NaBeSb (P4/nmm) was studied in PET-OMat-S+D3(BJ) (machine-learned potential), where its unit cell volume (6 atoms) equals 121.9 Å³.
ordered Mg0.75Zn0.25S (P-43m) was studied in r2SCAN+rVV10, where its unit cell volume equals 173.0 Å³ and its number of atoms in the cell equals 8.
Within PBEsol+D3(BJ), wurtzite BeO (P63mc) is found to have a unit cell volume (4 atoms) of 27.56 Å³.
Within SevenNet-l3i5 (machine-learned potential), PtSi4 (Ccce) is found to have a cell volume V (Z = 4) of 315.1 Å³.
PtI3Cl (Cc) was studied in r2SCAN+rVV10, where its cell volume V (20 atoms) equals 652.2 Å³ and its volume per atom equals 32.61 Å³.
GeSnO2 (P2_1/m) was studied in rev-vdW-DF2, where its unit-cell volume equals 131.1 Å³ and its number of formula units Z equals 2.
Within r2SCAN, Ag5Al6 (C2/m) is found to have a conventional cell volume of 362.3 Å³, a number of atoms in the cell of 22 and a volume per atom of 16.47 Å³.
Cu2ZnBr4 (P-42m) was studied in GFN1-xTB (tight binding), where its unit-cell volume (Z = 1) equals 189.1 Å³.
Within PBE, AuGaTe2 (I4/mcm) is found to have a unit cell volume of 404.6 Å³ and a number of formula units Z of 4.
Within r2SCAN, Ca2LuSe3 (P-3m1) is found to have a cell volume (Z = 1) of 146.6 Å³.
Y2NiCu3 (P21/m) was studied in PBEsol, where its cell volume V equals 201.7 Å³ and its number of atoms in the cell equals 12.
Ta2O5 (Pmmn) was studied in PBEsol, where its unit-cell volume (Z = 2) equals 192.9 Å³ and its volume per atom equals 13.78 Å³.
Within PBEsol, YScAl2N4 (R3m) is found to have a conventional cell volume (hexagonal axes) of 252.1 Å³ and a number of formula units Z of 3.
Within r2SCAN, Rb2TaPo3O12 (R-3m) is found to have a volume of the conventional unit cell (hexagonal axes) of 923.4 Å³, a number of atoms in the cell of 54 and a volume per atom of 17.10 Å³.
Within r2SCAN, ordered W0.5Mo0.5Cr7 (P4/mmm) is found to have a unit-cell volume (16 atoms) of 211.7 Å³.
Within r2SCAN+rVV10, SbSF (P2_1/c) is found to have a unit cell volume of 246.6 Å³ and a number of atoms in the cell of 12.